Calculated properties

SnSSe (50% Se) [No. 62], random substitutional alloy | HSE06 hybrid DFT | calculated E$_{g}$^SOC 1.10 eV | calculated direct band gap 1.37 eV | calculated bowing constant of the band gap -0.03 eV
Mg3PtAl3Si2 [P-62m] | r2SCAN meta-GGA | calculated E$_{g}$^SOC 0.00 eV